Calculated properties

| formula | space group | case | theory | result |
|---|---|---|---|---|
| Ca-Rh-Bi compound CaRhBi2 | P4/nmm, tetragonal | (102) facet | r²SCAN | surface formation energy 0.6 J/m2 |
| YZn3As3 (yttrium zinc arsenide) | Pnma, orthorhombic | - | r²SCAN shifted to the HSE06 gap | n (E ∥ a, λ = 589 nm) 5.25; n (E ∥ b, λ = 589 nm) 4.33; refractive index along the c axis at 589 nm 4.69 |